{"compound": "Ti5TaC5", "space_group": "P-1, triclinic", "system": "neutral interstitial oxygen atom, 33-atom cell, from the pure elements", "method": "TM", "remark": "doubtful: it includes the strain energy of another functional's geometry", "defect formation enthalpy ΔH_f [eV]": -5.56}
{"compound": "MgScNi", "space_group": "P4/mmm", "system": "neutral O interstitial, 24-atom cell, from the pure elements", "method": "DFT (LDA)", "remark": "doubtful: it includes the strain energy of another functional's geometry", "defect formation enthalpy ΔH_f [eV]": -4.63}
{"compound": "Ti6PtCd", "space_group": "Pm-3, cubic", "system": "neutral cadmium monovacancy, Cd-rich", "method": "DFT-r2SCAN", "defect formation enthalpy ΔH_f [eV]": 2.84}
{"compound": "Mo15S19", "space_group": "P6_3/m, hexagonal", "system": "neutral sulfur monovacancy, site 4e at 0 0 0.16, S-rich", "method": "DFT-r2SCAN", "defect formation enthalpy ΔH_f [eV]": 2.62}
{"compound": "MgPt9Al2", "space_group": "P4/mmm, tetragonal", "system": "neutral aluminum monovacancy, 48-atom cell, from the pure elements", "method": "OFR2", "remark": "doubtful: it includes the strain energy of another functional's geometry", "defect formation enthalpy ΔH_f [eV]": 3.50}
{"compound": "SrRuIrGa2", "space_group": "I-4m2", "system": "neutral Ga-on-Ru antisite, 25-atom cell, from the pure elements", "method": "DFT-HSE06", "remark": "doubtful: it includes the strain energy of another functional's geometry", "defect formation enthalpy ΔH_f [eV]": -0.88}
{"compound": "ScNiGa2", "space_group": "Cmcm, orthorhombic", "system": "neutral scandium monovacancy, Sc-rich", "method": "DFT-r2SCAN", "defect formation enthalpy ΔH_f [eV]": 3.35}
{"compound": "ordered In0.375Ga0.625P0.25Sb0.75", "space_group": "Pmm2, orthorhombic", "system": "neutral gallium-on-antimony antisite (site 3 of 6), 32-atom cell, from the pure elements", "method": "DFT-r2SCAN", "defect formation enthalpy ΔH_f [eV]": 1.12}
{"compound": "Pt3In7", "space_group": "Im-3m", "system": "neutral Pt vacancy, Pt-rich", "method": "DFT-r2SCAN", "defect formation enthalpy ΔH_f [eV]": 2.16}
{"compound": "SrNi2Si", "space_group": "Pmmn, orthorhombic", "system": "neutral nickel monovacancy, 32-atom cell, from the pure elements", "method": "DFT-PBEsol", "defect formation enthalpy ΔH_f [eV]": 1.21}
{"compound": "BaErCuS3", "space_group": "Cmcm, orthorhombic", "system": "neutral barium monovacancy, Ba-rich", "method": "DFT-r2SCAN", "defect formation enthalpy ΔH_f [eV]": 5.90}
{"compound": "ZrMoGe", "space_group": "Pnma, orthorhombic", "system": "neutral zirconium monovacancy, Zr-rich", "method": "DFT-r2SCAN", "defect formation enthalpy ΔH_f [eV]": 3.60}
{"compound": "CaPd5P2", "space_group": "Immm, orthorhombic", "system": "neutral phosphorus monovacancy, P-rich", "method": "DFT-r2SCAN", "defect formation enthalpy ΔH_f [eV]": 2.08}
{"compound": "LaCu4P3", "space_group": "P4/mmm, tetragonal", "system": "neutral interstitial oxygen atom, 32-atom cell, from the pure elements", "method": "DFT-PBEsol", "defect formation enthalpy ΔH_f [eV]": -1.35}
{"compound": "SrZn3Sb3", "space_group": "R-3, rhombohedral", "system": "neutral zinc-on-antimony antisite, 28-atom cell, from the pure elements", "method": "DFT-PBEsol", "remark": "doubtful", "defect formation enthalpy ΔH_f [eV]": 1.11}
{"compound": "ordered Sc0.1Al0.9N", "space_group": "P3m1, trigonal", "system": "neutral nitrogen monovacancy, N-rich", "method": "DFT-r2SCAN", "defect formation enthalpy ΔH_f [eV]": 4.36}
{"compound": "alpha-Gd2NCl3", "system": "neutral chlorine monovacancy (8-fold site), 24-atom cell, from the pure elements", "method": "DFT-PBEsol", "defect formation enthalpy ΔH_f [eV]": 4.16}
{"compound": "RbIO2F2", "space_group": "Pca2_1, orthorhombic", "system": "neutral fluorine monovacancy (3-fold site), 24-atom cell, from the pure elements", "method": "DFT (LDA)", "remark": "doubtful: it includes the strain energy of another functional's geometry", "defect formation enthalpy ΔH_f [eV]": 3.90}
{"compound": "CuInGa4O8", "space_group": "F-43m, cubic", "system": "neutral gallium monovacancy, 28-atom cell, from the pure elements", "method": "r2SCAN+rVV10", "remark": "doubtful: it includes the strain energy of another functional's geometry", "defect formation enthalpy ΔH_f [eV]": 5.18}
{"compound": "Ga2Al4N5As", "space_group": "Cm, monoclinic", "system": "neutral nitrogen monovacancy (site 3 of 5), 24-atom cell, from the pure elements", "method": "DFT-r2SCAN", "defect formation enthalpy ΔH_f [eV]": 2.66}
{"compound": "Pd15CuIn4", "space_group": "P4/mmm", "system": "neutral Pd vacancy (site 6 of 6), 40-atom cell, from the pure elements", "method": "PET-OMat-S (machine-learned potential)", "defect formation enthalpy ΔH_f [eV]": 1.01}
{"compound": "MgLa2Si2", "space_group": "P4/mbm, tetragonal", "system": "neutral lanthanum monovacancy, 30-atom cell, from the pure elements", "method": "optB86b-vdW", "remark": "doubtful: it includes the strain energy of another functional's geometry", "defect formation enthalpy ΔH_f [eV]": 4.13}
{"compound": "Cu3VSe4", "space_group": "Pmn2_1, orthorhombic", "system": "neutral copper monovacancy, Cu-rich", "method": "DFT-r2SCAN", "defect formation enthalpy ΔH_f [eV]": 0.49}
{"compound": "InGa6P3As4", "space_group": "R3m, rhombohedral", "system": "neutral arsenic-on-phosphorus antisite (site 2 of 3), 42-atom cell, from the pure elements", "method": "DFT-HSE06", "remark": "doubtful: it includes the strain energy of another functional's geometry", "defect formation enthalpy ΔH_f [eV]": 0.18}
{"compound": "ZrVCo4", "space_group": "F-43m, cubic", "system": "neutral cobalt-on-vanadium antisite, 24-atom cell, from the pure elements", "method": "DFT-PBEsol", "remark": "doubtful", "defect formation enthalpy ΔH_f [eV]": 0.26}
{"compound": "zinc-blende BP", "space_group": "F-43m, cubic", "system": "neutral phosphorus monovacancy, P-rich", "method": "DFT-r2SCAN", "defect formation enthalpy ΔH_f [eV]": 6.04}
{"compound": "Gd3ONSe2", "space_group": "C2/m, monoclinic", "system": "neutral selenium monovacancy, site 4i at 0.21 0 0.15, Se-rich", "method": "DFT-r2SCAN", "defect formation enthalpy ΔH_f [eV]": 4.66}
{"compound": "Sc4GeSe3", "space_group": "I4/mmm, tetragonal", "system": "neutral interstitial nitrogen atom, 32-atom cell, from the pure elements", "method": "vdW-DF-C09", "remark": "doubtful: it includes the strain energy of another functional's geometry", "defect formation enthalpy ΔH_f [eV]": -0.75}
{"compound": "scheelite-type LuPO4", "system": "neutral lutetium monovacancy, 24-atom cell, from the pure elements", "method": "SOGGA11", "remark": "doubtful: it includes the strain energy of another functional's geometry", "defect formation enthalpy ΔH_f [eV]": 12.79}
{"compound": "Nb6VPt", "space_group": "I4/mmm, tetragonal", "system": "neutral niobium-on-platinum antisite, 32-atom cell, from the pure elements", "method": "SevenNet-l3i5 (machine-learned potential)", "defect formation enthalpy ΔH_f [eV]": 1.48}
{"compound": "HfTi2N3", "space_group": "P-1, triclinic", "system": "neutral titanium monovacancy (site 2 of 2), 24-atom cell, from the pure elements", "method": "optB88-vdW", "remark": "doubtful: it includes the strain energy of another functional's geometry", "defect formation enthalpy ΔH_f [eV]": 3.31}
{"compound": "HfIn2", "space_group": "P4/mmm, tetragonal", "system": "neutral interstitial carbon atom, 24-atom cell, Hf-rich", "method": "DFT-r2SCAN", "defect formation enthalpy ΔH_f [eV]": -0.37}